Simulation summary

formula & symmetry & system & functional & result \\
\hline
magnesium hafnium oxide (MgHf$_{2}$O$_{5}$) & Cmcm, #63 & - & r²SCAN & coefficient of thermal expansion (CTE) in the a direction at 300 K 3.7 10⁻⁶/K; b-axis CTE at 300 K 4.9 10⁻⁶/K; coefficient of thermal expansion (CTE) in the c direction at 300 K 7.7 10⁻⁶/K \\
chalcopyrite BeSiN2 & I-42d & C on N's site & r2SCAN with HSE06 band edges & ZPL position for electron capture by a center of charge 0 2.57 eV; lattice relaxation energy for electron capture by the 0 charge state 0.82 eV; mean phonon energy ħω for electron capture at q = 0 97 meV; Huang–Rhys factor (lower bound) for electron capture in the 0 charge state 8.4; classical nonradiative multiphonon (NMP) barrier for electron capture in charge state 0 0.93 eV; emission peak energy for radiative electron capture in charge state 0 1.74 eV \\